Calculated properties

When Mg2Y2ZnAu3 [I4mm, no. 107] is calculated with PET-MAD-S 1.6 (machine-learned potential), the bulk modulus K is 70 GPa.
We ran r²SCAN+rVV10 on P63/mmc Lu(10-10) on R3m BaTiO3(11-20) and found that its minimum interfacial distance is 2.09 Å and its interfacial dipole energy is 0.07 eV.
When SrLa2Bi2 [P4/mbm] is calculated with r²SCAN+rVV10, the DOS at the Fermi level (SOC included) is 0.28 per eV per atom.
We ran r²SCAN on ZrRhCuSn [F-43m, no. 216] and found that its density of states at the Fermi energy is 0.21 per eV per atom.
We ran r²SCAN on Mg3Cu7Zn2 [R-3m, no. 166] and found that its 400–700 nm absorption cross section per volume of a sphere in water in the small-particle limit is 21 μm²/μm³ and its 700–1350 nm absorption cross section per volume of a sphere in water in the small-particle limit is 1.6 μm²/μm³.
When Zr3InCN [P-3m1] is calculated with r²SCAN, the ⟨V_Bader⟩(Zr) is 13.7 Å^3, the ⟨V_Bader⟩(In) is 28.4 Å^3, the ⟨V_Bader⟩(C) is 14.5 Å^3 and the ⟨V_Bader⟩(N) is 12.9 Å^3.
We ran r²SCAN+rVV10 on YOBr [P4/nmm] and found that its ⟨V_Bader⟩(Y) is 13.6 Å^3, its ⟨V_Bader⟩(O) is 12.4 Å^3 and its ⟨V_Bader⟩(Br) is 34.4 Å^3.
We ran r²SCAN+rVV10 on RbScP2S7 [C2, no. 5] and found that its conduction-band effective mass is 0.85 m0.